Calculated properties

- Ca5VO6 (calcium vanadium oxide) (C2/m): r2SCAN+U B/G 1.46, v_l 8.05 km/s, transverse speed of sound 4.81 km/s, average acoustic velocity 5.33 km/s, Debye temperature 674 K, minimum lattice thermal conductivity κ_min 1.8 W/m-K